PET-OMat-S (machine-learned potential) run on PbVSe3 in P63/mmc finished: cell volume = 237.8 Å³, number of formula units Z = 2
r²SCAN run on Hf3BN2 in Immm finished: conventional cell volume = 148.1 Å³, number of formula units Z = 2
r²SCAN run on InAlPSb in Pmm2 finished: volume of the unit cell = 109.0 Å³, number of formula units Z = 1
r²SCAN run on Sc4TaC4Br in P63/mmc finished: cell volume V = 278.2 Å³, number of atoms in the cell = 20
PBE run on MgHg5O6 in Cm finished: unit cell volume = 417.3 Å³, number of atoms in the cell = 24
PBEsol run on U2O2Te in I4/mmm finished: unit cell volume = 182.8 Å³, number of formula units Z = 2
PBE+D3(BJ) run on K5AuCO in R3m finished: volume of the unit cell (hexagonal axes) = 780.5 Å³, number of atoms in the cell = 24
MACE-MPA-0 (machine-learned potential) run on TiMnSb in Pnma finished: volume of the unit cell (12 atoms) = 209.2 Å³, volume per atom = 17.43 Å³
MACE-MPA-0 (machine-learned potential) run on CsRbMgCdSb2 in Pmm2 finished: unit cell volume = 220.5 Å³, number of formula units Z = 1, volume per atom = 36.74 Å³
LDA run on Sr4S3O in Pm-3m finished: volume of the conventional unit cell = 191.9 Å³, number of atoms in the cell = 8, volume per atom = 23.99 Å³
r²SCAN run on SrRh in Cmcm finished: cell volume (Z = 4) = 220.7 Å³
PBEsol run on Ta3V2 in Fmmm finished: cell volume V = 316.4 Å³, number of atoms in the cell = 20
PBEsol run on ScTiAu4Al2 in P4/mmm finished: unit-cell volume (8 atoms) = 133.7 Å³
PET-OMat-S (machine-learned potential) run on Ti2VWMn4 in R-3m finished: unit-cell volume (hexagonal axes, Z = 3) = 309.4 Å³
BLYP run on rock-salt cadmium telluride finished: volume of the unit cell = 242.3 Å³, number of formula units Z = 4
r²SCAN run on Pd4CuAl3 in P4/mmm finished: unit cell volume (8 atoms) = 111.3 Å³